Calculated properties

## NaCl-type SrTe
PET-MAD-S 1.6 (machine-learned potential) results
volume of the conventional unit cell (8 atoms): 299.4 Å³

## PmPt2B2C (I4/mmm)
DFT-r2SCAN results
volume of the conventional unit cell (12 atoms): 157.6 Å³

## Al₃Hf₂Ir (P6₃/mmc, No. 194)
DFT-PBEsol results
volume of the conventional unit cell (Z = 2): 197.4 Å³
volume per atom: 16.45 Å³

## IrPt₃Sn₄Sr₂ (P4̄m2, No. 115)
DFT-r2SCAN results
volume of the conventional unit cell: 227.9 Å³
number of atoms in the cell: 10

## HfRh₂Sc (Fm3̄m, No. 225)
MS2 results
volume of the conventional unit cell: 268.9 Å³
number of atoms in the cell: 16
volume per atom: 16.81 Å³

## CoTi₂ (Cmcm, No. 63)
DFT-r2SCAN results
volume of the conventional unit cell (Z = 8): 346.1 Å³

## O₆Ti₅Zr (P6̄, No. 174)
MACE-MPA-0 (machine-learned potential) results
volume of the conventional unit cell (12 atoms): 129.8 Å³

## SrSbS2I (P212121)
r2SCAN+rVV10 results
volume of the conventional unit cell (20 atoms): 649.4 Å³